compound, space group, functional, remark, result
ZrNiSi₂ (zirconium nickel silicide), "Pmn2₁, No. 31", MACE-MPA-0 (machine-learned potential), -, volume of the conventional unit cell 114.3 Å³; number of formula units Z 2
ScReC₂ (scandium rhenium carbide), "P6₃/mmc, No. 194", r²SCAN, -, volume of the conventional unit cell 85.60 Å³; number of formula units Z 2
Sc₂ZnSi₂ (scandium zinc silicide), "P4/mbm, No. 127", LDA, -, volume of the conventional unit cell 162.5 Å³; number of atoms in the cell 10
Be₃N₄Te, "I4̄2m, No. 121", r²SCAN, -, volume of the conventional unit cell (16 atoms) 145.8 Å³
Sr₄CaCdN₂Bi₂, "P4/mmm, No. 123", HSE06, -, volume of the conventional unit cell (10 atoms) 261.1 Å³
TaCoNi₂ intermetallic, "Pmmn, No. 59", r²SCAN, -, volume of the conventional unit cell (8 atoms) 96.24 Å³
hafnium(IV) sulfide, "Fd3̄m, No. 227", PET-MAD-S 1.6+D3(BJ) (machine-learned potential), -, volume of the conventional unit cell (Z = 16) 1085 Å³
rutile hafnium(IV) oxide, -, r2SCANh, -, volume of the conventional unit cell (6 atoms) 75.06 Å³
FeAs₂O₄, "P4₂/mbc, No. 135", r2SCAN+U+rVV10, -, volume of the conventional unit cell (Z = 4) 401.2 Å³
Cs₂Rh₂NiS₄ (cesium rhodium nickel sulfide), "Fmmm, No. 69", MACE-MPA-0 (machine-learned potential), doubtful: it relaxed to a cell whose proportions differ from the given one's by over 8%, volume of the conventional unit cell (36 atoms) 990.3 Å³; volume per atom 27.51 Å³
Sn5S3Se7, Cm, PET-OMat-S+D3(BJ) (machine-learned potential), -, volume of the conventional unit cell (30 atoms) 746.8 Å³; volume per atom 24.89 Å³
CsBiHg₂Br₆ (cesium bismuth mercury bromide), "Pc, No. 7", r2SCAN+rVV10, -, volume of the conventional unit cell (20 atoms) 684.2 Å³
MgGe2Bi2, Pm, r2SCAN+rVV10, -, volume of the conventional unit cell 2223 Å³; number of formula units Z 16
Ca₆Sb₂PS, "P2₁/c, No. 14", r2SCAN+rVV10, -, volume of the conventional unit cell (Z = 2) 589.6 Å³
MgCd₃Te₄ (magnesium cadmium telluride), "I4̄2m, No. 121", r²SCAN, -, volume of the conventional unit cell 557.4 Å³; number of formula units Z 2; volume per atom 34.84 Å³
Ti₇Sn₄ intermetallic, "R3̄m, No. 166", PBEsol, -, volume of the conventional unit cell (hexagonal axes) 607.7 Å³; number of atoms in the cell 33